Computed values

Q: What does r2SCAN give for tetragonal Ca2PdZn (space group P4/mmm)?
A: The colour parameter L* is 84, the a* (CIELAB colour) is 1, the CIE b* is 19 and the CIE 1976 a,b chroma is 19.

Q: What does r2SCAN give for orthorhombic ZrNi (space group Pnma)?
A: The colour parameter L* is 79, the a* (CIELAB colour) is 1, the CIE b* is 3 and the CIE 1976 a,b chroma is 4.

Q: What does r2SCAN give for hexagonal La3Pt2AgIn3 (space group P-62m)?
A: The colour parameter L* is 78, the a* (CIELAB colour) is -1, the CIE b* is 7 and the CIE 1976 a,b chroma is 7.

Q: What does r2SCAN give for tetragonal ScIn2Sn (space group P4/mmm)?
A: The colour parameter L* is 86, the a* (CIELAB colour) is 0.00, the CIE b* is 4 and the CIE 1976 a,b chroma is 4.

Q: What does r2SCAN give for tetragonal YIrBN (space group P4/nmm)?
A: The colour parameter L* is 67, the a* (CIELAB colour) is 6, the CIE b* is 7 and the CIE 1976 a,b chroma is 9.

Q: What does r2SCAN+rVV10 give for Ag3SiTe4 (space group I-42m)?
A: The colour parameter L* is 56, the a* (CIELAB colour) is 3, the CIE b* is -3 and the CIE 1976 a,b chroma is 4.

Task: estimate the r2SCAN result for PuNi3-type YNi3.
Answer: colour parameter L* 83, a* (CIELAB colour) 0.00, CIE b* 3 and CIE 1976 a,b chroma 3

Q: What does r2SCAN give for orthorhombic WMo11 (space group Immm)?
A: The colour parameter L* is 81, the a* (CIELAB colour) is 0.00, the CIE b* is -1 and the CIE 1976 a,b chroma is 1.